First-principles data

rhombohedral Ga<sub>3</sub>O<sub>3</sub>(PO<sub>4</sub>) (R3m) by r²SCAN → highest longitudinal piezoelectric constant e 1.06 C/m², maximum longitudinal piezoelectric coefficient d<sub>33</sub>* 6.1 pC/N, maximum shear piezoelectric coefficient d 11.2 pC/N, magnitude of the hydrostatic piezoelectric coefficient d<sub>h</sub> 2.2 pC/N, largest longitudinal piezoelectric voltage constant 68.4 mV m/N, max. thickness-mode k² 4.9 %
L12 TiRh<sub>3</sub> by MVS (remark: doubtful: the k-mesh, or the interpolation on it, may be too coarse) → mean density of states in a window of roughly ±0.2 eV centred on E<sub>F</sub> 0.941 states/eV per atom
tetragonal In<sub>2</sub>AlSb<sub>3</sub> (I-4m2) by r2SCAN+rVV10 → EFG V<sub>zz</sub> (In) -1.23 ×10²¹ V/m², In quadrupolar asymmetry parameter η<sub>Q</sub> 0.04, In quadrupolar coupling constant C<sub>Q</sub> (absolute value) 23.0 MHz, highest zero-field quadrupole resonance frequency of the In nuclei 3.84 MHz, EFG V<sub>zz</sub> (Al) 0.56 ×10²¹ V/m², Al quadrupolar asymmetry parameter η<sub>Q</sub> 0.00
hexagonal CdS (P6<sub>3</sub>mc), In-for-Cd substitution, site 2b at 1/3 2/3 0.17, in the growth that favours it most by r2SCAN+rVV10 with HSE06 band edges → defect formation energy at the valence band maximum (q = +1) -1.66 eV, defect formation energy at the valence band maximum (q = 0) 0.48 eV
orthorhombic ordered Hg<sub>0.5</sub>Zn<sub>0.5</sub>Se (Pmc2<sub>1</sub>) by r²SCAN → electron effective mass m* 0.05 m₀
tetragonal AgIn<sub>3</sub>P<sub>2</sub>Se<sub>2</sub> (P-4m2) by HSE06+SOC → S<sub>a</sub> (undoped, 600 K) -561 μV K⁻¹, S<sub>a</sub> (undoped, 900 K) -360 μV K⁻¹, intrinsic S<sub>cc</sub>(600 K) -689 μV K⁻¹, intrinsic S<sub>cc</sub>(900 K) -484 μV K⁻¹
triclinic C<sub>18</sub>H<sub>4</sub>F<sub>4</sub>N<sub>4</sub>S<sub>4</sub> (P-1), at 3 GPa by HSE06+D3 → calculated band-gap energy 1.65 eV
Ni5CuB2 (Immm) by r²SCAN → Ni 3d contribution to N(E<sub>F</sub>) in states per eV per Ni atom 0.42, Cu 3d contribution to N(E<sub>F</sub>) in states per eV per Cu atom 0.19, B 2p contribution to N(E<sub>F</sub>) in states per eV per B atom 0.16
orthorhombic Sr<sub>2</sub>Ga<sub>2</sub>S<sub>5</sub> (Pbca) by r²SCAN → shear modulus 25.1 GPa, Young's modulus 63.3 GPa, Poisson's ratio 0.26, volumetric mass density 3.71 g/cm3, bulk modulus 44.0 GPa, universal anisotropic index 0.30
a-SiO<sub>2</sub>, Gd-for-Si substitution by HSE06 (remark: this method failed its lab check; a learned potential made the glass; HSE06 spreads holes too much in silica) → site-to-site standard deviation of the ε(0/-1) transition level relative to the valence band maximum 0.40 eV
hexagonal Ba<sub>3</sub>SrTa<sub>2</sub>O<sub>9</sub> (P6<sub>3</sub>/mmc), holes by r2SCAN+SOC → S (300 K, doping 1e+18 cm⁻³) 647 μV K⁻¹, S (300 K, doping 1e+19 cm⁻³) 449 μV K⁻¹, S (300 K, doping 1e+20 cm⁻³) 253 μV K⁻¹, S (300 K, doping 1e+21 cm⁻³) 77 μV K⁻¹
tetragonal MnNi<sub>5</sub>Sb (P4/mmm) by r²SCAN → CIELAB lightness L* 84, CIELAB a* -1, b* value 7, C* (CIELAB color) 7
Hf2Zr4Ga3C3 (C2/c) by r²SCAN → occupation n_5d per Hf atom 2.9, occupation n_4d per Zr atom 2.9, occupied Zr 4d band centre relative to E<sub>F</sub> -2.43 eV, occupation n_4s per Ga atom 1.2, occupied Ga 4s band centre relative to E<sub>F</sub> -5.74 eV, occupation n_4p per Ga atom 2.2
hexagonal LiS (P6<sub>3</sub>/mmc), +4.5% biaxial strain in the (0001) plane by TPSS → hole effective mass m<sub>h</sub>* harmonically averaged over directions 0.905 m₀
Y2Au3Zn4Ga (P-4m2) by r²SCAN → N(E<sub>F</sub>) 0.44 per eV per atom
monoclinic GdLuSiO<sub>5</sub> (P2<sub>1</sub>/c) by HSE06 → calculated E<sub>g</sub> (direct) 6.53 eV
monoclinic LiBeF<sub>3</sub> (C2/c) by r²SCAN → formation enthalpy -3.38 eV per atom; vs experiment: LiBeF3 (phase not stated): formation enthalpy -394.8 kcal/mol (298 K)
hexagonal Ta<sub>4</sub>AuC<sub>2</sub>P (P-6m2) by r2SCAN+SOC → mean density of states in a window of roughly ±0.2 eV centred on E<sub>F</sub> 0.356 states/eV per atom
chalcopyrite ZnGeP<sub>2</sub> by HSEsol → isotropic shear modulus 55.7 GPa, E<sub>iso</sub> 138 GPa, isotropic Poisson ratio ν 0.242, second-order elastic constant C<sub>11</sub> 141 GPa, second-order elastic constant C<sub>12</sub> 62.0 GPa, second-order elastic constant C<sub>13</sub> 64.6 GPa
rhombohedral Fe<sub>4</sub>ZnGa<sub>3</sub> (R-3m), -2.4% uniaxial strain along [1-100], other dimensions held by PBEsol (remark: doubtful) → strain energy per atom 7.536 meV per atom
LaCo5P3 (Cmcm) by r²SCAN → slope of ln(magnetic moment) vs. ln(volume) 3.64, bulk modulus 173 GPa
orthorhombic RuPdAlGa (Pmmm) by PET-OMAD-S (machine-learned potential) → shear modulus (VRH average) 86.08 GPa, Hill Young's modulus E<sub>H</sub> 223.4 GPa, Poisson's ratio ν<sub>H</sub> in the Hill approximation 0.298, polycrystalline longitudinal elastic wave velocity v<sub>l</sub> 5.656 km s⁻¹, transverse elastic wave velocity in the polycrystal 3.036 km s⁻¹, θ<sub>D</sub> from elastic constants 423.7 K
Ge<sub>2</sub>As<sub>2</sub>Te<sub>5</sub>(0001) [P-3m1]/nickel chloride (0001) [R-3m] junction by r2SCAN+rVV10 → ideal work of separation 0.24 J/m^2, minimum distance across the interface d<sub>min</sub> 3.76 Å, interface dipole barrier -0.83 eV
Pd6GeBi (P4/mmm) by r²SCAN → EFG V<sub>zz</sub> (Ge) -2.07 ×10²¹ V/m², Ge quadrupolar asymmetry parameter η<sub>Q</sub> 0.00, Ge quadrupolar coupling constant C<sub>Q</sub> (absolute value) 9.80 MHz, highest zero-field quadrupole resonance frequency of the Ge nuclei 1.63 MHz, EFG V<sub>zz</sub> (Bi) 13.6 ×10²¹ V/m², Bi quadrupolar asymmetry parameter η<sub>Q</sub> 0.00
tetragonal FeRh<sub>9</sub>Zn<sub>2</sub> (P4/mmm) by r2SCAN+SOC → total spin magnetisation (μ₀M_spin) 0.33 T
triclinic PbVF<sub>7</sub> (P-1) by r2SCAN+rVV10 → formation enthalpy -2.89 eV per atom
Ti2MoFe6 (P-3m1) by PBEsol+DMFT at 600 K with a fixed double counting → minimum of the magnetic-ion character at the VBM and at the CBM (DMFT, 0 if gapless or if the gap is set by a wide band) 0.00 %
rhombohedral Li<sub>2</sub>TlLaBr<sub>6</sub> (R3) by r2SCAN+rVV10 → minimum lithium–bromine bond distance d<sub>min</sub> 2.67 Å, minimum lanthanum–bromine bond distance d<sub>min</sub> 2.96 Å, minimum thallium–bromine bond distance d<sub>min</sub> 3.19 Å
rhombohedral CrMoF<sub>6</sub> (R-3) by r2SCAN+U → formation enthalpy -2.92 eV per atom
tetragonal Mn<sub>2</sub>FeAl<sub>3</sub> (P4/mmm) by v2-sregTM → magnetic moment per atom 0.71 Bohr magnetons per atom
B2 RuAl, neutral Ru vacancy defect, Ru-rich by r²SCAN → unrelaxed defect formation energy 1.79 eV, total moment difference (final − initial) 0.0 Bohr magnetons
tetragonal Hf<sub>2</sub>Au<sub>2</sub>CuZnAl<sub>2</sub> (P-4m2) by PBEsol → cell volume per atom 16.5 Å³ per atom